DFT results

r2SCAN+U predicts that MgVSi2O6 (#15) has an effective electron mass at 2° to the ab-plane normal of 0.45 m_0, an electron effective mass along the b axis of 0.47 m_0 and an effective mass of electrons at an angle of 2° to the crystallographic a axis of 0.48 m_0.